{"formula": "RhPdPtSb", "sg": "P4/nmm", "xc": "DFT (r2SCAN)", "free-carrier plasma energy without interband screening [eV]": 4.50, "minimum unscreened plasma energy over polarizations [eV]": 4.01, "lowest plasmon energy ħω_pl [eV]": 7.55, "localized surface plasmon resonance quality factor −ε_1/ε_2 at 633 nm": 0.22, "solar absorptance of an opaque sample [%]": 39, "daylight transmittance of a 10 nm film [%]": 25}